{"compound": "Sc17WMo3O36", "space_group": "P1", "method": "DFT (r2SCAN)", "volume of the conventional unit cell [Å³]": 644.1, "number of formula units Z": 1}